compound & space group & system & functional & remark & result \\
\hline
Ra₂Mg(PO₄)₂ & P2₁/c & Agᵢ defect & r²SCAN & - & binding energy (BE) of one additional Ag atom -3.32 eV; excess volume of the cell with one added Ag atom over the pristine cell 16.7 Å3; change in total magnetic moment of the cell on adding one Ag atom 1 Bohr magnetons \\
Hg₂ScIn₃Sn₂S₁₂ & Imm2 & Agᵢ defect & r2SCAN+rVV10 & may include the filling of a band & binding energy (BE) of one additional Ag atom 0.10 eV \\